Q: What does PBEsol give for In3Al2As2Bi3 (space group No. 44)?
A: The ΔEf is -0.01 eV atom⁻¹.

Q: What does PBEsol give for ScAsS (space group P4/nmm) (remark: doubtful)?
A: The min. optical phonon freq. at Γ (imag. as negative) is -123.7 cm^-1.

Task: estimate the PET-OMat-S (machine-learned potential) result for CsAgS3 (space group C2/c).
Answer: volume per atom 30.9 Å³/atom

Task: estimate the r2SCAN result for In9Mg3Sr (space group No. 12).
Answer: Sr-site Vzz 0.79 ×10²¹ V/m², ηQ(Sr) 0.17, absolute value of the nuclear quadrupole coupling constant of strontium 5.84 MHz and highest-frequency Sr NQR line 0.971 MHz

Q: What does r2SCAN+rVV10 give for a (10-2)-oriented C4H14F2N2O10P2U2 surface (space group No. 2) (outermost layer OF, subsurface 2 H, from the bulk band edges)?
A: The surface IP is 7.25 eV.

Task: estimate the r2SCAN with spin–orbit coupling result for electrons as charge carriers in HfPbS3 (space group No. 62).
Answer: S (600 K, doping 1e+18 cm⁻³) -665 μV/K, S (600 K, doping 1e+19 cm⁻³) -467 μV/K, S (600 K, doping 1e+20 cm⁻³) -273 μV/K and S (600 K, doping 1e+21 cm⁻³) -98 μV/K

Q: What does HSE06 give for PdP2F12 (space group No. 2)?
A: The calculated direct gap Eg,dir is 3.169 eV.

Q: What does r2SCAN give for La2P3N7 (space group No. 15)?
A: The shear modulus G is 92.9 GPa, the Young's modulus E is 235 GPa, the Poisson's ratio is 0.27, the ρ is 5.23 g/cm³, the bulk modulus is 165 GPa and the Ranganathan–Ostoja-Starzewski anisotropy index is 0.85.

Task: estimate the r2SCAN+U result for InMnKF6 (space group No. 163).
Answer: magnetic moment per atom 0.56 Bohr magnetons per atom

Q: What does r2SCAN with spin–orbit coupling give for valence-band holes in Bi2SiO5 (space group No. 36)?
A: The S (300 K, doping 1e+18 cm⁻³) is 586 μV/K, the S (300 K, doping 1e+19 cm⁻³) is 388 μV/K, the S (300 K, doping 1e+20 cm⁻³) is 200 μV/K and the S (300 K, doping 1e+21 cm⁻³) is 71 μV/K.

Q: What does PBEsol give for MoLiRbO4 (space group No. 159) (under biaxial strain of +1% in the (0001) plane)?
A: The volume per atom is 18.2 Å³/atom.

Task: estimate the r2SCAN result for U2FeSe5 (space group No. 15).
Answer: 44 component of the elastic stiffness tensor in Voigt notation 40.5 GPa, 55 component of the elastic stiffness tensor in Voigt notation 42.7 GPa, 66 component of the elastic stiffness tensor in Voigt notation 31.9 GPa, 15 component of the elastic stiffness tensor in Voigt notation 2.5 GPa, 25 component of the elastic stiffness tensor in Voigt notation -1.0 GPa and 35 component of the elastic stiffness tensor in Voigt notation 1.0 GPa

Q: What does r2SCAN+U give for MoNi2O6 (space group No. 2)?
A: The ΔEf is -1.39 eV atom⁻¹.

Q: What does r2SCAN+rVV10 give for hexagonal BN(0001) with a CoSi(110) overlayer (remark: this method failed a lab check: work of separation)?
A: The interface separation energy is 0.365 J/m^2.

Task: estimate the r2SCAN result for a-MoCuAl (atomic ratio Mo:Cu:Al = 42:36:22) (remark: a learned potential made the glass; the alloy has partly unmixed).
Answer: specific heat capacity in the harmonic approximation at 100 K 0.206 J/(g K), specific heat capacity in the harmonic approximation at 150 K 0.271 J/(g K), specific heat capacity in the harmonic approximation at 200 K 0.304 J/(g K), specific heat capacity in the harmonic approximation at 250 K 0.322 J/(g K), specific heat capacity in the harmonic approximation at 300 K 0.333 J/(g K) and specific heat capacity in the harmonic approximation at 400 K 0.345 J/(g K)

Q: What does r2SCAN+rVV10 give for GeSb2Te4(0001) with an Os(0001) overlayer (remark: this method failed a lab check: work of separation)?
A: The interface separation energy is 1.74 J/m^2.

Task: estimate the HSE06 with spin–orbit coupling result for CoWB (space group No. 62).
Answer: intrinsic Saa(300 K) -24 μV/K, intrinsic Saa(600 K) -38 μV/K, intrinsic Saa(900 K) -38 μV/K, thermoelectric power of the undoped crystal parallel to the b axis at 300 K -3 μV/K, thermoelectric power of the undoped crystal parallel to the b axis at 600 K -5 μV/K and thermoelectric power of the undoped crystal parallel to the b axis at 900 K -4 μV/K

Task: estimate the r2SCAN result for Ir4AgGa3 (space group P4/mmm).
Answer: ΔEf -0.21 eV atom⁻¹

Q: What does r2SCAN give for RhMn4Hf5 (space group No. 123)?
A: The 11 component of the elastic stiffness tensor in Voigt notation is 250 GPa, the 12 component of the elastic stiffness tensor in Voigt notation is 84.1 GPa, the 13 component of the elastic stiffness tensor in Voigt notation is 81.2 GPa, the 33 component of the elastic stiffness tensor in Voigt notation is 195 GPa, the 44 component of the elastic stiffness tensor in Voigt notation is 65.4 GPa and the 66 component of the elastic stiffness tensor in Voigt notation is 71.7 GPa.

Task: estimate the r2SCAN result for monoclinic Ga2S3.
Answer: formation energy relative to the convex hull 0.0 meV atom⁻¹, cohesive energy 3.72 eV atom⁻¹ and ρ 3.58 g/cm³
In experiments on it, the cohesive energy is 3.92 eV per atom (heats of formation) and the density is 3.65 g/cm³ (298 K).

Q: What does r2SCAN+U give for CuSeO4 (space group No. 15)?
A: The avg. Bader charge (Cu) is 1.30 e, the avg. Bader charge (Se) is 2.97 e and the avg. Bader charge (O) is -1.07 e.

Q: What does HSE06 give for Bi on In's site in BiIn3S4 (space group Cc) (site 4a at 0.03 0.39 0.78) (remark: further charges may be stable; From another starting structure this defect rearranged the whole cell, so a lower form exists, its energies are upper limits, and its levels may be wrong)?
A: The E(0/2+) - E_VBM is 0.82 eV and the E_CBM - E(0/2+) is 0.39 eV.

Q: What does r2SCAN+rVV10 give for Al2Mg3Se6 (space group No. 146)?
A: The bulk modulus is 38 GPa.

Task: estimate the rVV10 result for Cu2TeI6 (space group No. 148).
Answer: volume per atom 35.7 Å³/atom

Task: estimate the r2SCAN result for RhMg8 (space group No. 139).
Answer: resistivity × MFP, worst axis 16.1 ×10⁻¹⁶ Ω m²

Task: estimate the r2SCAN result for GaIrRuCr (space group No. 216).
Answer: dE_g/dP 1.9 meV/GPa, calculated dE_g/d ln V -0.47 eV, calculated hydrostatic deformation potential of the lowest direct gap (dE/d ln V) -0.46 eV, slope of ln(magnetic moment) vs. ln(volume) 0.97 and bulk modulus 250 GPa

Task: estimate the r2SCAN+rVV10 with HSE06 band edges result for the PbBi2S4(001)/GaAs(110) heterointerface.
Answer: valence band discontinuity ΔEv (positive if higher in PbBi2S4) -0.716 eV and conduction band discontinuity ΔEc (positive if higher in PbBi2S4) -0.740 eV

Task: estimate the r2SCAN result for SrAu2Al2 (space group I4/mmm).
Answer: Au–Al nearest-neighbor distance 2.60 Å and Sr–Au nearest-neighbor distance 3.45 Å

Task: estimate the r2SCAN with spin–orbit coupling result for C6H8ClCuN2 (space group No. 15).
Answer: valence-band spin-splitting energy 0.00 meV, spin-splitting parameter α of the valence band 0.00 eV Å, spin-splitting energy ΔE (CB) 0.00 meV and conduction-band spin-splitting coefficient α 0.00 eV Å

Q: What does r2SCAN give for Os4NdP12 (space group No. 204)?
A: The lightness in the CIE L*a*b* color space is 71, the CIELAB a* is 3, the b* is 0.00 and the chroma C* is 3.

Task: estimate the r2SCAN result for V2Cu2O7 (space group No. 2).
Answer: rms vibrational amplitude of O in the a direction at 298 K 0.106 Å, O rms displacement from equilibrium along b, ⟨u_b²⟩^(1/2), at 298 K 0.107 Å and rms thermal displacement of O atoms parallel to c at 298 K 0.109 Å

Q: What does r2SCAN+rVV10 give for P21/m HfSe3(001) on Pnma BaCO3(101)?
A: The interface separation energy is 0.26 J/m^2, the minimum atom–atom distance between film and substrate is 3.30 Å and the interface dipole barrier is 0.14 eV.